First-principles data

tetragonal CuMg3O4 (space group I4/mmm, No. 139)
functional: r²SCAN
conventional cell volume (16 atoms): 147.7 Å³
volume per atom: 9.230 Å³

hexagonal NiPrZn (space group P-62m, No. 189)
functional: r²SCAN
volume of the unit cell: 173.2 Å³
number of formula units Z: 3
volume per atom: 19.25 Å³

monoclinic CuF4Na2 (space group P21/c, No. 14)
functional: PET-OMat-S (machine-learned potential)
unit cell volume: 179.6 Å³
number of formula units Z: 2

Ca4Pt2FeNiN2 (space group I4/mmm)
functional: PBEsol
cell volume V (20 atoms): 337.9 Å³

monoclinic C7H7N3O (space group P21/c, No. 14)
functional: r²SCAN+rVV10
cell volume (Z = 4): 641.5 Å³

CaHgO2 (space group R-3m)
functional: PBEsol
unit cell volume (hexagonal axes, Z = 3): 205.9 Å³

rhombohedral CdHfN2 (space group R-3m, No. 166)
functional: PET-OMat-S (machine-learned potential)
volume of the unit cell (hexagonal axes, 12 atoms): 154.5 Å³

orthorhombic N2NbTa (space group Imm2, No. 44)
functional: PET-MAD-S 1.6 (machine-learned potential)
unit cell volume: 86.80 Å³
number of formula units Z: 2

tetragonal LiORb (space group P4/nmm, No. 129)
functional: PET-OMAD-S (machine-learned potential)
remark: doubtful: it relaxed to a cell whose proportions differ from the given one's by over 8%
unit cell volume: 103.9 Å³
number of formula units Z: 2

hexagonal Cl2MoN2Ta (space group P-6m2, No. 187)
functional: PBE+D3(BJ)
cell volume V: 87.24 Å³
number of formula units Z: 1

CaF2-type NiSi2
functional: PBE
conventional cell volume (12 atoms): 161.9 Å³

triclinic CH7Ga3O (space group P-1, No. 2)
functional: rVV10
unit cell volume (24 atoms): 347.5 Å³

cubic LaRhSi (space group P213, No. 198)
functional: MACE-MPA-0 (machine-learned potential)
cell volume V (12 atoms): 267.8 Å³

tetragonal KRbSe (space group P4/nmm, No. 129)
functional: r²SCAN
volume of the conventional unit cell: 224.0 Å³
number of atoms in the cell: 6
volume per atom: 37.34 Å³

monoclinic CuLuSSe (space group C2/m, No. 12)
functional: PET-OMAD-S (machine-learned potential)
unit cell volume: 324.3 Å³
number of formula units Z: 4

Fe2P2O7 (space group C2/m)
functional: HSE06
unit cell volume (22 atoms): 241.8 Å³
volume per atom: 10.99 Å³